DFT results

GaH2Cl3 [Cmcm] by r2SCAN+rVV10 shifted to the HSE06 gap → a-axis refractive index at 589 nm 1.73, n$_b$(589 nm) 1.69, index of refraction along c at a wavelength of 589 nm 1.75
Ba$_4$PtRe$_2$O$_{12}$ [C2/m] by r2SCAN shifted to the HSE06 gap → 589 nm refractive index along an indicatrix axis inclined at 23° to a 2.43, refractive index at 10° from [001] at a wavelength of 589 nm 2.96, n$_b$(589 nm) 3.00
ScCmCl$_6$ [C2] by r2SCAN+rVV10 shifted to the HSE06 gap → refractive index along c* at a wavelength of 589 nm 1.80, a-axis refractive index at 589 nm 1.84, n$_b$(589 nm) 1.85
magnesium thiogallate [P$\bar{4}$2m] by r2SCAN shifted to the HSE06 gap → n$_{⊥c}$ (λ = 589 nm) 2.30, index of refraction along c at a wavelength of 589 nm 2.29
C$_2$H$_4$Cl$_2$ [Pnma] by r2SCAN+rVV10 shifted to the HSE06 gap → a-axis refractive index at 589 nm 1.58, n$_b$(589 nm) 1.74, index of refraction along c at a wavelength of 589 nm 1.64
SrLu$_2$Se$_4$ [Pnma] by r2SCAN+rVV10 shifted to the HSE06 gap → a-axis refractive index at 589 nm 2.63, n$_b$(589 nm) 2.70, index of refraction along c at a wavelength of 589 nm 2.68
SrSn$_3$I$_8$ [R$\bar{3}$m] by r2SCAN+rVV10 shifted to the HSE06 gap → n$_{⊥c}$ (λ = 589 nm) 2.64, index of refraction along c at a wavelength of 589 nm 2.57
monoclinic UBaRb2Se4 [No. 10] by r2SCAN+rVV10 shifted to the HSE06 gap → refractive index at 32° from [001] at a wavelength of 589 nm 2.08, 589 nm refractive index along an indicatrix axis inclined at 14° to a 2.26, n$_b$(589 nm) 2.26
Ba$_2$BeP$_2$ [Ibam] by r2SCAN+rVV10 shifted to the HSE06 gap → a-axis refractive index at 589 nm 3.32, n$_b$(589 nm) 3.38, index of refraction along c at a wavelength of 589 nm 3.56
monoclinic GaAsS4 [No. 14] by r2SCAN+rVV10 shifted to the HSE06 gap → refractive index at 63° from [001] at a wavelength of 589 nm 2.37, n$_b$(589 nm) 2.45, 589 nm refractive index along an indicatrix axis inclined at 19° to a 2.54
Na4IrO5 [P-1] by r2SCAN shifted to the HSE06 gap → n(589 nm) at 18° from the b axis 2.40, refractive index at 28° from [001] at a wavelength of 589 nm 2.62, 589 nm refractive index along an indicatrix axis inclined at 50° to a 2.73
C$_{14}$H$_{15}$FN$_4$O$_4$ [P$\bar{1}$] by r2SCAN+rVV10 shifted to the HSE06 gap → n(589 nm) at 48° from the b axis 1.52, 589 nm refractive index along an indicatrix axis inclined at 40° to a 1.82, n(589 nm) at 43° from the b axis 1.92